First-principles data

formula, space group, theory, result
C8H8O4Zn, No. 2, r²SCAN+rVV10, cell volume V 391.4 Å³; number of formula units Z 2
Al2GeIr2, No. 164, PBEsol, unit cell volume (5 atoms) 77.59 Å³; volume per atom 15.52 Å³